Calculated properties

Q: What does r2SCAN give for ZrAu4 (I4/m)?
A: The G is 35.4 GPa, the E is 98.9 GPa, the Poisson ratio (ν) is 0.39, the mass density is 16.2 g/cm3, the bulk modulus (K) is 157 GPa and the elastic anisotropy (universal index) is 1.2.